{"compound": "HgZn2Cd2STe4", "space_group": "No. 1", "method": "r2SCAN", "cell volume [Å³]": 606.6, "number of atoms in the cell": 20}
{"compound": "C12H8CdCl2N2", "space_group": "No. 15", "method": "r2SCAN+rVV10", "unit cell volume [Å³]": 1165, "number of atoms in the cell": 100}
{"compound": "Zr4ZnCdO", "space_group": "No. 2", "method": "HSE12s", "volume of the unit cell [Å³]": 259.6, "number of formula units Z": 2}
{"compound": "Sr2RhTaO6", "space_group": "No. 14", "method": "PBE", "volume of the conventional unit cell (Z = 2) [Å³]": 255.6}
{"compound": "Hg2(H4TeO6)(H6TeO6)·2H2O", "space_group": "P-1", "method": "r2SCAN+rVV10", "unit cell volume [Å³]": 328.0, "number of formula units Z": 1}
{"compound": "Cs10Ag5MnTa4Te20", "space_group": "No. 70", "method": "r2SCAN+rVV10", "volume of the unit cell [Å³]": 12740, "number of formula units Z": 8}
{"compound": "NaCaTiOsO6", "space_group": "No. 4", "method": "r2SCAN+U", "volume of the conventional unit cell [Å³]": 222.6, "number of atoms in the cell": 20}
{"compound": "MgO", "space_group": "Fm-3m", "method": "vdW-DF-cx", "cell volume [Å³]": 77.21, "number of formula units Z": 4}
{"compound": "Ba2SmTaO6", "space_group": "I4/m", "method": "r2SCAN", "cell volume (20 atoms) [Å³]": 311.6}
{"compound": "Ga2SbP", "space_group": "I-42d", "method": "r2SCAN", "volume of the unit cell [Å³]": 386.1, "number of formula units Z": 4, "volume per atom [Å³]": 24.13}
{"compound": "CsInCrSe3", "space_group": "Cmcm", "method": "r2SCAN+rVV10", "conventional cell volume (24 atoms) [Å³]": 742.8}
{"compound": "HgIn2S4", "space_group": "Fd-3m", "method": "PET-MAD-S 1.6 (machine-learned potential)", "volume of the unit cell [Å³]": 1306, "number of formula units Z": 8, "volume per atom [Å³]": 23.32}
{"compound": "Ba3Lu2Se6", "space_group": "No. 139", "method": "vdW-DF-C09", "volume of the conventional unit cell [Å³]": 705.8, "number of atoms in the cell": 22, "volume per atom [Å³]": 32.08}
{"compound": "Cu6NBr3", "space_group": "No. 225", "method": "PET-OMat-S (machine-learned potential)", "unit cell volume (Z = 4) [Å³]": 699.1}
{"compound": "Y4LuSb5", "space_group": "No. 87", "method": "r2SCAN", "volume of the unit cell [Å³]": 592.1, "number of atoms in the cell": 20}
{"compound": "Sn2Ge2Se3Te", "space_group": "No. 123", "method": "PBEsol", "unit-cell volume [Å³]": 202.0, "number of formula units Z": 1}
{"compound": "Mg4CdO5", "space_group": "No. 87", "method": "r2SCAN", "conventional cell volume [Å³]": 203.4, "number of formula units Z": 2}
{"compound": "Sc6In2CN", "space_group": "P4/mmm", "method": "BLYP", "volume of the conventional unit cell [Å³]": 190.0, "number of formula units Z": 1, "volume per atom [Å³]": 19.00}
{"compound": "scandium phosphate", "space_group": "No. 65", "method": "r2SCAN", "cell volume V (12 atoms) [Å³]": 114.8, "volume per atom [Å³]": 9.566}
{"compound": "Au7Sn2C", "space_group": "P-1", "method": "r2SCAN", "unit cell volume (Z = 8) [Å³]": 1538}
{"compound": "CsTlSn2Po6", "space_group": "No. 1", "method": "r2SCAN", "volume of the conventional unit cell [Å³]": 439.6, "number of formula units Z": 1, "volume per atom [Å³]": 43.96}
{"compound": "SnGe3Se3Te", "space_group": "No. 6", "method": "r2SCAN+rVV10", "cell volume V [Å³]": 207.6, "number of formula units Z": 1, "volume per atom [Å³]": 25.95}
{"compound": "Nb2GaSb3", "space_group": "No. 115", "method": "PBEsol", "unit cell volume [Å³]": 119.6, "number of atoms in the cell": 6}
{"compound": "MgBeZn2O4", "space_group": "No. 156", "method": "PBEsol", "volume of the unit cell (8 atoms) [Å³]": 84.95, "volume per atom [Å³]": 10.62}